Compound	Symmetry	Method	Result
CrRhAl₂	Fm3̄m, no. 225	DFT-r2SCAN	volume magnetization μ0M 0.69 T; spin polarization P at the Fermi energy 65 %
TiMnAs	P6̄2m, no. 189	DFT-r2SCAN	volume magnetization μ0M 0.20 T; spin polarization P at the Fermi energy -7 %
Tl2AgMnBr6	C2/m	r²SCAN+U+rVV10	volume magnetization μ0M 0.16 T; spin polarization P at the Fermi energy 100 %
CuC₅O₂N₂H₃Br	Pmc2₁, no. 26	r²SCAN+rVV10	volume magnetization μ0M 0.070 T; spin polarization P at the Fermi energy -100 %
SrHfVO₅	C2/c, no. 15	r²SCAN+U	volume magnetization μ0M 0.10 T
TlAg₂UCl₈	P1̄, no. 2	r²SCAN+U	volume magnetization μ0M 0.031 T
C30H28CuN8O6S2	P-1	r²SCAN+rVV10	volume magnetization μ0M 0.015 T
Nb₄Fe₂N	Fd3̄m, no. 227	DFT-r2SCAN	volume magnetization μ0M 0.56 T; spin polarization P at the Fermi energy -49 %